First-principles data

At the PET-OMat-S (machine-learned potential) level, CaPb4S5 [I4/m] shows a C44 of 17.69 GPa, a Poisson's ratio (Voigt–Reuss–Hill average) of 0.274, a polycrystalline longitudinal sound velocity of 3.746 km s⁻¹, a polycrystalline shear wave velocity of 2.089 km s⁻¹ and a Debye temperature from elastic constants of 232.5 K.